First-principles data

When LaAg2Al2 in I4/mmm, #139 (biaxially strained by +1.5% in the (110) plane) is calculated with r²SCAN, the relative change in the (110) interplanar spacing is -1.547 %.
When Ba2HfTaO6 in P4/mmm (-1% biaxial strain in the (110) plane) is calculated with r²SCAN, the relative change in the (110) interplanar spacing is 0.643 %.
When CoNi6Sb in P4/mmm, #123 (biaxially strained by +1% in the (110) plane) is calculated with r²SCAN, the relative change in the (110) interplanar spacing is -0.762 %.